DFT results

[r2SCAN+rVV10] Ni₂PuSi₂ in I4/mmm: unit-cell volume (Z = 2) = 148.5 Å³